Simulation summary

We ran r²SCAN on HfTi3Bi2 (space group C2/m, monoclinic) and found that its total magnetic moment per atom is 0.00 μ_B/atom. When Rb3BiPu2O9 (space group P3m1) is calculated with r²SCAN, the total magnetic moment per atom is 0.13 μ_B/atom. We ran r2SCAN+rVV10 on Tl3ScSe3 (space group P21/m) and found that its total magnetic moment per atom is 0.00 μ_B/atom. When La2Tc3O9 (space group P-3c1, trigonal) is calculated with r2SCANh, the total magnetic moment per atom is 0.00 μ_B/atom.